{"compound": "AgAuGa₄", "space_group": "P4/mmm", "method": "r2SCAN meta-GGA", "electrons per atom (filled shells, Ag 4d)": 9.6, "band centre from the Fermi level (filled shells, Ag 4d) [eV]": -5.89, "electrons per atom (filled shells, Au 5d)": 9.5, "band centre from the Fermi level (filled shells, Au 5d) [eV]": -5.76, "electrons per atom (filled shells, Ga 4s)": 1.3, "band centre from the Fermi level (filled shells, Ga 4s) [eV]": -6.15}
{"compound": "RaGdMn₂O₅", "space_group": "P4/mmm", "method": "r2SCAN+U", "electrons per atom (filled shells, O 2p)": 5.1, "band centre from the Fermi level (filled shells, O 2p) [eV]": -3.85}
{"compound": "CaGdCuS₃", "space_group": "Cmcm", "method": "r2SCAN meta-GGA", "electrons per atom (filled shells, Gd 5d)": 2.0, "electrons per atom (filled shells, Gd 4f)": 7.1, "band centre from the valence band top (filled shells, Gd 4f) [eV]": -4.61, "electrons per atom (filled shells, Cu 3d)": 9.7, "band centre from the valence band top (filled shells, Cu 3d) [eV]": -1.93, "electrons per atom (filled shells, S 3p)": 5.0}
{"compound": "ScMgIn₂", "space_group": "Cmcm", "method": "r2SCAN meta-GGA", "electrons per atom (filled shells, Sc 3d)": 2.0, "band centre from the Fermi level (filled shells, Sc 3d) [eV]": -1.58, "electrons per atom (filled shells, In 5s)": 1.3, "band centre from the Fermi level (filled shells, In 5s) [eV]": -5.83, "electrons per atom (filled shells, In 5p)": 2.6, "band centre from the Fermi level (filled shells, In 5p) [eV]": -2.89}
{"compound": "Hg2SnSiAs4", "space_group": "I-4", "method": "r2SCAN+rVV10", "electrons per atom (filled shells, Hg 5d)": 9.9, "band centre from the Fermi level (filled shells, Hg 5d) [eV]": -7.22, "electrons per atom (filled shells, Sn 5s)": 1.3, "band centre from the Fermi level (filled shells, Sn 5s) [eV]": -8.24, "electrons per atom (filled shells, Sn 5p)": 2.2, "electrons per atom (filled shells, Si 3p)": 2.4}
{"compound": "TiCr₂P₃", "space_group": "Pm", "method": "r2SCAN meta-GGA", "electrons per atom (filled shells, Ti 3d)": 2.9, "band centre from the Fermi level (filled shells, Ti 3d) [eV]": -2.73, "electrons per atom (filled shells, Cr 3d)": 5.0, "band centre from the Fermi level (filled shells, Cr 3d) [eV]": -2.58, "electrons per atom (filled shells, P 3p)": 3.8, "band centre from the Fermi level (filled shells, P 3p) [eV]": -3.83}
{"compound": "K₃InNp₂O₉", "space_group": "P3̄m1", "method": "r2SCAN+U", "electrons per atom (filled shells, K 3p)": 6.0, "band centre from the valence band top (filled shells, K 3p) [eV]": -11.54, "electrons per atom (filled shells, In 5s)": 0.6, "band centre from the valence band top (filled shells, In 5s) [eV]": -5.45, "electrons per atom (filled shells, In 5p)": 0.7, "band centre from the valence band top (filled shells, In 5p) [eV]": -3.13}
{"compound": "Bi₄MgO₈", "space_group": "P1", "method": "r2SCAN meta-GGA", "electrons per atom (filled shells, Bi 6s)": 1.5, "band centre from the valence band top (filled shells, Bi 6s) [eV]": -8.53, "electrons per atom (filled shells, Bi 6p)": 1.3, "band centre from the valence band top (filled shells, Bi 6p) [eV]": -3.86, "electrons per atom (filled shells, O 2p)": 5.0, "band centre from the valence band top (filled shells, O 2p) [eV]": -2.56}